DFT results

We ran DFT-r2SCAN on Dy3GaO6 in Cmc21 (calculated at 600 K) and found that its lattice contribution to the thermal conductivity is 3.0 W/(m·K), its isotope-pure lattice thermal conductivity (LTC) is 3.0 W/(m·K), its phonon thermal conductivity for a grain size of 100 nm is 2.3 W/(m·K), its lattice thermal diffusivity (D_lat) is 1.0 mm²/s, its ρc_v is 2.94 MJ/(m³ K) and its anharmonic phonon linewidth as a percentage of phonon frequency (weighted by heat capacity) is 4.0.
When CaPt2GaGe in P4/nmm is calculated with DFT-r2SCAN, the Ga quadrupolar coupling magnitude is 13.4 MHz, the highest nuclear quadrupole resonance frequency of gallium is 6.72 MHz, the Ge-site Vzz is -4.05 ×10²¹ V/m², the Ge quadrupolar asymmetry parameter ηQ is 0.00, the Ge quadrupolar coupling magnitude is 19.2 MHz and the highest nuclear quadrupole resonance frequency of germanium is 3.20 MHz.
When the Zr0.9Be0.1O1.9–GaN interface is calculated with DFT-r2SCAN (remark: a learned potential made the glass), the insulator density is 5.155 g cm⁻³ and the optical permittivity of the dielectric is 4.411.
When Rb2Ni(SO4)2·6H2O in P21/c is calculated with r2SCAN+U, the max. phonon frequency is 3514 1/cm, the frequency of the highest longitudinal optical (LO) mode at the Γ point is 3514 1/cm, the arithmetic mean of the phonon frequencies is 925 1/cm, the Debye temperature θD from the average phonon frequency is 1774 K, the widest gap in the phonon density of states is 1627 1/cm and the zero-point vibrational energy is 172.0 meV atom⁻¹.
We ran AM05 on GeSiO4 in Cm (Cm ordered phase, 75% dissimilar pairs) and found that its calculated bandgap energy is 4.56 eV.
We ran DFT-r2SCAN on AgRhTe2 in R-3m (remark: without LO-TO splitting) and found that its highest-frequency Γ mode without LO–TO splitting is 226 1/cm.
When Zr5Rh4Zn in P4/mmm is calculated with DFT-r2SCAN, the width of the hyperbolic region is 0.00 eV and the average interband ε₂ between 800 and 2500 nm is 36.
When Ta(110) on a Zr3N4(101) substrate is calculated with r2SCAN+rVV10, the minimum interfacial distance is 2.07 angstrom and the dipole potential step across the interface is 1.82 eV.